Computed values

According to r²SCAN+rVV10, Mg2In2Se5 in #164 has a cell volume V (9 atoms) of 230.0 Å³ and a volume per atom of 25.56 Å³. At the r²SCAN+D3(BJ) level, TiPtSSe3 in #156 shows a unit cell volume (6 atoms) of 127.6 Å³. According to PBEsol, InAl2PSb2 in #44 has a unit cell volume (Z = 2) of 331.2 Å³. At the r²SCAN level, Ce3Mo2N6 in #139 shows a unit cell volume of 303.6 Å³, a number of formula units Z of 2 and a volume per atom of 13.80 Å³. According to PBEsol, NaPS2 in C2/c has a cell volume of 337.1 Å³, a number of atoms in the cell of 16 and a volume per atom of 21.07 Å³. According to r²SCAN, TiTaAuN in P-3m1 has a unit cell volume of 111.6 Å³ and a number of atoms in the cell of 8. According to LDA, TaW3Cu2 in #65 has a unit-cell volume of 172.7 Å³ and a number of formula units Z of 2. At the PBE level, Ga2AlP2Sb in #156 shows a volume of the conventional unit cell (Z = 1) of 142.0 Å³. At the rev-vdW-DF2 level, HfZrI3BrCl2 in #1 shows a cell volume V of 265.0 Å³ and a number of formula units Z of 1. At the SevenNet-l3i5 (machine-learned potential) level, RuCu4Ni4 in #139 shows a conventional cell volume of 205.7 Å³ and a number of formula units Z of 2. According to PBEsol, YGe2NbO6 in #38 has a conventional cell volume (Z = 2) of 296.6 Å³. At the LDA level, Hf5Fe4Al in P4/mmm shows a volume of the conventional unit cell of 150.9 Å³ and a number of atoms in the cell of 10.